| compound | symmetry | functional | remark | result |
|---|---|---|---|---|
| PdBaTe | Fdd2 | DFT-r2SCAN | - | conventional cell volume (Z = 8) 710.1 Å³ |
| MnNbTe5 | Cmcm | r2SCAN+rVV10 | - | conventional cell volume 781.5 Å³; number of formula units Z 4; volume per atom 27.91 Å³ |
| Mn2MgSeTe2 | Immm | SevenNet-0 (machine-learned potential) | not the ground state | conventional cell volume (12 atoms) 285.0 Å³ |
| Sn3PbSe4 | Pm | r2SCAN+rVV10 | - | conventional cell volume (8 atoms) 217.4 Å³ |
| Mn2Co3Li5O10 | C2 | DFT-r2SCAN | - | conventional cell volume (40 atoms) 340.0 Å³ |
| AgKBr2 | P-3m1 | DFT-r2SCAN | - | conventional cell volume (4 atoms) 117.3 Å³ |
| IrLa2 | Pnnm | BEEF-vdW | - | conventional cell volume 204.2 Å³; number of atoms in the cell 6 |
| NiRuHfSi2 | I-4m2 | DFT-PBEsol | - | conventional cell volume 141.2 Å³; number of atoms in the cell 10 |
| AlAuV | P63/mmc | r2SCAN-L | not the ground state | conventional cell volume (Z = 2) 95.71 Å³ |
| baddeleyite-type TiO2 | P21/c | DFT-PBE | - | conventional cell volume 119.6 Å³; number of formula units Z 4 |
| InSc2C | R3m | DFT-PBEsol | - | conventional cell volume (hexagonal axes) 216.1 Å³; number of atoms in the cell 12 |
| Co3Ir | P-6m2 | DFT-PBEsol | not the ground state | conventional cell volume 46.37 Å³; number of formula units Z 1 |